Simulation summary

Formula	Symmetry	Theory	Result
iron	Cmcm, no. 63	r²SCAN	smallest iron–iron separation d_min 2.41 Å
EuMn₄Al₈	I4/mmm, no. 139	r²SCAN	Mn–Al nearest-neighbor distance 2.59 Å; Eu–Al nearest-neighbor distance 3.06 Å
Sc5HfRh6	Cmmm	r²SCAN	Hf–Rh nearest-neighbor distance 2.76 Å; Sc–Rh nearest-neighbor distance 2.77 Å
Hf₂Cu₃Ga₄	Cmce, no. 64	r²SCAN	Cu–Ga nearest-neighbor distance 2.41 Å; Hf–Cu nearest-neighbor distance 2.87 Å
LaPuBr₅	P2₁/m, no. 11	r2SCAN+rVV10	La–Br nearest-neighbor distance 2.98 Å; Pu–Br nearest-neighbor distance 3.01 Å
CsNiCr2O8	P-1	r2SCAN+U	Cr–O nearest-neighbor distance 1.61 Å; Ni–O nearest-neighbor distance 1.87 Å; Cs–O nearest-neighbor distance 3.09 Å
NbPS₆	I4₁/acd, no. 142	r2SCAN+rVV10	P–S nearest-neighbor distance 2.03 Å; smallest sulfur–sulfur separation d_min 2.03 Å; Nb–S nearest-neighbor distance 2.47 Å
RbHP₂O₆	C2/c, no. 15	r²SCAN	H–O nearest-neighbor distance 1.20 Å; P–O nearest-neighbor distance 1.47 Å; Rb–O nearest-neighbor distance 2.92 Å
Nd2NCl2F	Ibam	r²SCAN	Nd–N nearest-neighbor distance 2.29 Å; Nd–F nearest-neighbor distance 2.53 Å; Nd–Cl nearest-neighbor distance 3.04 Å
K₂MnHf₂Se₆	C2/m, no. 12	r2SCAN+rVV10	Hf–Se nearest-neighbor distance 2.67 Å; Mn–Se nearest-neighbor distance 2.72 Å; K–Se nearest-neighbor distance 3.24 Å
Cu6GeMoS8	P63mc	r²SCAN	Ge–S nearest-neighbor distance 2.25 Å; Mo–S nearest-neighbor distance 2.25 Å; Cu–S nearest-neighbor distance 2.28 Å
C₁₉H₁₄F₂O₅	P1̄, no. 2	r2SCAN+rVV10	C–H nearest-neighbor distance 1.08 Å; C–O nearest-neighbor distance 1.21 Å; smallest carbon–carbon separation d_min 1.37 Å; C–F nearest-neighbor distance 1.37 Å
Ba2SnVO6	I4/mmm	r2SCAN+U	V–O nearest-neighbor distance 1.87 Å; Sn–O nearest-neighbor distance 2.06 Å; Ba–O nearest-neighbor distance 2.85 Å
CHF₂KO₄S₂	P2₁/c, no. 14	r2SCAN+rVV10	H–C nearest-neighbor distance 1.08 Å; S–O nearest-neighbor distance 1.43 Å; S–F nearest-neighbor distance 1.60 Å; K–F nearest-neighbor distance 2.71 Å
Sr2IrAgAl4	Amm2	r²SCAN	Ir–Al nearest-neighbor distance 2.51 Å; Ag–Al nearest-neighbor distance 2.65 Å; Sr–Ir nearest-neighbor distance 3.08 Å; Sr–Ag nearest-neighbor distance 3.15 Å
LiCm₂IrO₆	P2₁/c, no. 14	r²SCAN	Ir–O nearest-neighbor distance 1.95 Å; Li–O nearest-neighbor distance 2.03 Å; minimum Cm–O interatomic distance 2.31 Å
Hf₃Mn₂Ag	P4/mmm, no. 123	r²SCAN	Hf–Mn nearest-neighbor distance 2.66 Å; Hf–Ag nearest-neighbor distance 3.02 Å
CrPd₉Ga₂	P4/mmm, no. 123	r²SCAN	Pd–Ga nearest-neighbor distance 2.72 Å; smallest palladium–palladium separation d_min 2.73 Å; Cr–Pd nearest-neighbor distance 2.75 Å
ZrGeTe₄	Cmc2₁, no. 36	r2SCAN+rVV10	Ge–Te nearest-neighbor distance 2.68 Å; smallest tellurium–tellurium separation d_min 2.74 Å; Zr–Ge nearest-neighbor distance 2.86 Å
Ba₃Ga₃N₅	C2/c, no. 15	r²SCAN	Ga–N nearest-neighbor distance 1.92 Å; Ba–N nearest-neighbor distance 2.68 Å
InGaAl₂S₆	C2/c, no. 15	r²SCAN	Al–S nearest-neighbor distance 2.21 Å; Ga–S nearest-neighbor distance 2.29 Å; In–S nearest-neighbor distance 2.48 Å
YZrTe4	P2/m	r2SCAN+rVV10	Zr–Te nearest-neighbor distance 2.90 Å; Y–Te nearest-neighbor distance 3.03 Å
La₂RuCuN	P4/mmm, no. 123	r²SCAN	Ru–N nearest-neighbor distance 1.91 Å; La–N nearest-neighbor distance 2.61 Å; La–Cu nearest-neighbor distance 3.23 Å
TaTeCl₉	P1̄, no. 2	r2SCAN+rVV10	Ta–Cl nearest-neighbor distance 2.28 Å; Te–Cl nearest-neighbor distance 2.32 Å